Calculated properties

[rev-vdW-DF2] trigonal TlGeS3 (P-31m, no. 162): shear modulus (VRH average) = 14.35 GPa, VRH-averaged elastic modulus E = 37.19 GPa, C11 = 84.31 GPa, C12 = 32.43 GPa, C13 = 10.69 GPa, C33 = 33.92 GPa
[DFT (PBEsol)] monoclinic MgInAlSe2S2 (C2, no. 5): shear modulus (VRH average) = 16.66 GPa, VRH-averaged elastic modulus E = 42.87 GPa, largest normal-mode wavenumber at the simulation cell's Brillouin-zone center = 437.6 cm-1, mixing enthalpy with respect to I-4 MgInAlSe4 and I-4 MgInAlS4 = 2.001 meV per atom, polycrystalline Poisson's ratio ν (Hill average) = 0.287, longitudinal sound velocity vl (polycrystalline) = 3.894 km/s
[MACE-MPA-0 (machine-learned potential)] orthorhombic Hf3NbN4 (Pmmm, no. 47): shear modulus (VRH average) = 114.2 GPa, VRH-averaged elastic modulus E = 300.8 GPa, polycrystalline Poisson's ratio ν (Hill average) = 0.316, longitudinal sound velocity vl (polycrystalline) = 5.882 km/s, polycrystalline transverse sound velocity = 3.048 km/s, ΘD (elastic) = 449.3 K
[DFT (PBEsol)] RbBe4As3 (P4/mmm): shear modulus (VRH average) = 33.64 GPa, VRH-averaged elastic modulus E = 81.97 GPa, C11 = 137.5 GPa, C12 = 6.26 GPa, C13 = 21.96 GPa
[MACE-MPA-0 (machine-learned potential)] hexagonal TaSi2C3 (P6_3mc, no. 186): shear modulus (VRH average) = 90.38 GPa, VRH-averaged elastic modulus E = 233.9 GPa, C11 = 330.4 GPa, C12 = 118.8 GPa, C13 = 108.8 GPa, C33 = 373.8 GPa
[PET-OMat-S (machine-learned potential)] hexagonal LaYSc6 (P-6m2, no. 187): shear modulus (VRH average) = 20.93 GPa, VRH-averaged elastic modulus E = 54.03 GPa, C11 = 67.25 GPa, C12 = 33.14 GPa, C13 = 25.70 GPa, C33 = 83.55 GPa
[PET-OMat-S (machine-learned potential)] tetragonal AgZn2AlTe4 (I-42m, no. 121): shear modulus (VRH average) = 18.37 GPa, VRH-averaged elastic modulus E = 48.09 GPa, C11 = 58.16 GPa, C12 = 34.34 GPa, C13 = 34.11 GPa, C33 = 56.09 GPa
[DFT (PBEsol)] tetragonal BaMg2H6 (P4/mmm, no. 123): shear modulus (VRH average) = 23.09 GPa, VRH-averaged elastic modulus E = 58.35 GPa, C11 = 77.03 GPa, C12 = 11.99 GPa, C13 = 28.83 GPa
[MACE-MPA-0+D3(BJ) (machine-learned potential)] CdMg4ZnO6 (Cm): shear modulus (VRH average) = 37.65 GPa, VRH-averaged elastic modulus E = 102.3 GPa, largest normal-mode wavenumber at the simulation cell's Brillouin-zone center = 593.7 cm-1, mixing enthalpy with respect to Cm CdZn5O6 and Cm CdMg5O6 = -3.827 meV per atom, polycrystalline Poisson's ratio ν (Hill average) = 0.359, longitudinal sound velocity vl (polycrystalline) = 6.468 km/s
[PET-MAD-S 1.6 (machine-learned potential)] orthorhombic V5Pd (Cmmm, no. 65): shear modulus (VRH average) = 53.01 GPa, VRH-averaged elastic modulus E = 144.0 GPa, polycrystalline Poisson's ratio ν (Hill average) = 0.358, longitudinal sound velocity vl (polycrystalline) = 5.699 km/s, polycrystalline transverse sound velocity = 2.678 km/s, ΘD (elastic) = 376.7 K
[MACE-MPA-0 (machine-learned potential)] trigonal GdLuO3 (P3m1, no. 156), 1/1 superlattice: shear modulus (VRH average) = 36.68 GPa, VRH-averaged elastic modulus E = 101.9 GPa, largest normal-mode wavenumber at the simulation cell's Brillouin-zone center = 491.3 cm-1, polycrystalline Poisson's ratio ν (Hill average) = 0.388, longitudinal sound velocity vl (polycrystalline) = 4.643 km/s, polycrystalline transverse sound velocity = 1.984 km/s
[DFT (r2SCAN)] cubic Ra2YAsO6 (Fm-3m, no. 225): shear modulus (VRH average) = 88.96 GPa, VRH-averaged elastic modulus E = 222.1 GPa, polycrystalline Poisson's ratio ν (Hill average) = 0.248, longitudinal sound velocity vl (polycrystalline) = 5.671 km/s, polycrystalline transverse sound velocity = 3.281 km/s
[MACE-MPA-0 (machine-learned potential)] tetragonal Lu2NiGa (P4/mmm, no. 123): shear modulus (VRH average) = 37.88 GPa, VRH-averaged elastic modulus E = 98.91 GPa, C11 = 135.3 GPa, C12 = 53.63 GPa, C13 = 68.30 GPa, C33 = 112.5 GPa
[DFT (PBEsol)] tetragonal SrNbNO2 (P4/mmm, no. 123): shear modulus (VRH average) = 118.4 GPa, VRH-averaged elastic modulus E = 295.5 GPa, energy relative to the Ima2 phase = 73.85 meV per atom, polycrystalline Poisson's ratio ν (Hill average) = 0.248, longitudinal sound velocity vl (polycrystalline) = 7.827 km/s, polycrystalline transverse sound velocity = 4.529 km/s
[PET-OMat-S (machine-learned potential)] rhombohedral Co2Pd2Ni (R3m, no. 160): shear modulus (VRH average) = 75.05 GPa, VRH-averaged elastic modulus E = 198.2 GPa, C11 = 313.1 GPa, C12 = 136.2 GPa, C13 = 110.2 GPa, C33 = 315.3 GPa
[PET-OMat-S (machine-learned potential)] rhombohedral KScTe2 (R-3m, no. 166), same cell size and shape as RbScTe2: shear modulus (VRH average) = 15.52 GPa, VRH-averaged elastic modulus E = 38.07 GPa, C11 = 49.26 GPa, C12 = 11.77 GPa, C13 = 10.97 GPa, C33 = 43.20 GPa